Computed values

[DFT (PBE)] LaPb3 (space group Pm-3m): formation energy = -0.5 eV/atom [expt.: formation enthalpy = -49.18 kcal/mol (AuCu3 type, 298 K, DTA)]